When TaCo (space group Pm-3m, no. 221) is calculated with DFT-PBE (remark: not the ground state), the conventional cell volume (Z = 1) is 29.17 Å³ and the volume per atom is 14.58 Å³.
We ran hybrid DFT (HSE06) on NbPt (space group P4/nmm, no. 129) and found that its conventional cell volume (Z = 2) is 65.35 Å³.
We ran DFT (LDA) on antifluorite Rb₂S and found that its conventional cell volume is 424.7 Å³, its number of atoms in the cell is 12 and its volume per atom is 35.39 Å³.
We ran HSE06+D3 on CoSiTe₄ (space group P2/m, no. 10) and found that its conventional cell volume (6 atoms) is 133.9 Å³ and its volume per atom is 22.31 Å³.
When C₁₀H₁₇N₃O₅S (space group P2₁, no. 4) is calculated with r²SCAN+rVV10, the conventional cell volume is 622.1 Å³ and the number of formula units Z is 2.
When MnAu₂ (space group Cmmm, no. 65) is calculated with DFT-PBE, the conventional cell volume is 107.0 Å³ and the number of atoms in the cell is 6.
When BiVSe₄ (space group Cm, no. 8) is calculated with PBE+D3(BJ), the conventional cell volume (12 atoms) is 276.9 Å³ and the volume per atom is 23.07 Å³.
When wurtzite AlP is calculated with BLYP, the conventional cell volume (4 atoms) is 88.35 Å³.
When KSr₅Ru₃Ta₂O₁₈ (space group R3, no. 146) is calculated with DFT (r2SCAN), the conventional cell volume (hexagonal axes, Z = 3) is 1111 Å³.
When AgAuSe₂ (space group C2/m, no. 12) is calculated with vdW-DF3-opt1, the conventional cell volume (8 atoms) is 176.6 Å³ and the volume per atom is 22.07 Å³.
When Sr₂ScO₃F (space group P4/nmm, no. 129) is calculated with DFT-PBEsol, the conventional cell volume (Z = 2) is 207.0 Å³.
When LaPd₅P (space group P4/mmm, no. 123) is calculated with DFT (r2SCAN), the conventional cell volume (7 atoms) is 120.0 Å³ and the volume per atom is 17.15 Å³.
We ran DFT-PBE on cubic Pb₂ScNbO₆ and found that its conventional cell volume is 551.2 Å³ and its number of atoms in the cell is 40.
We ran PET-MAD-S 1.6+D3(BJ) (machine-learned potential) on CsGeFBr₂ (space group P2₁/m, no. 11) and found that its conventional cell volume is 290.9 Å³ and its number of formula units Z is 2.
When MgCu₂SnTeSe₃ (space group Cm, no. 8) is calculated with DFT (r2SCAN), the conventional cell volume is 406.7 Å³ and the number of formula units Z is 2.
When TiNiH (space group P4/mmm) is calculated with DFT (r2SCAN), the conventional cell volume (3 atoms) is 28.68 Å³ and the volume per atom is 9.560 Å³.